{"formula": "Mg2TaMoO6", "sg": "R3", "xc": "r2SCAN+U", "calculated non-polar reference's band gap [eV]": 3.05}